Computed values

crystal, symmetry, method, remark, net magnetic moment [μB/formula unit]
intermetallic Pr2Mn2Co15, No. 166, r2SCAN, 4f moments left out, 31.76